According to HSE06, cubic Cs2ZnPbCl6 [Fm-3m, no. 225] has a volume of the unit cell (40 atoms) of 1222 Å³ and a volume per atom of 30.55 Å³.
At the vdW-DF2 level, rhombohedral ordered Ga0.6In0.4Sb [R3m, no. 160] shows a volume of the unit cell (hexagonal axes) of 1102 Å³ and a number of atoms in the cell of 30.
At the AM05 level, Ti2NbAu [Fm-3m] shows a cell volume (16 atoms) of 258.7 Å³.
According to SevenNet-0 (machine-learned potential), rhombohedral CsOsF6 [R-3m, no. 166] has a unit cell volume (hexagonal axes) of 468.5 Å³, a number of formula units Z of 3 and a volume per atom of 19.52 Å³.
According to r²SCAN, cubic K2TaVO6 [Fm-3m, no. 225] has a cell volume V of 470.1 Å³, a number of atoms in the cell of 40 and a volume per atom of 11.75 Å³.
According to PBE, tetragonal Pb3ZrTi2O9 [P4/mmm, no. 123] has a conventional cell volume of 199.0 Å³ and a number of formula units Z of 1.
At the PBEsol level, rock-salt PbTe [Fm-3m] shows a unit-cell volume (Z = 4) of 267.5 Å³.
At the vdW-DF-cx level, ScHfAl4 [F-43m] shows a unit cell volume (24 atoms) of 417.9 Å³.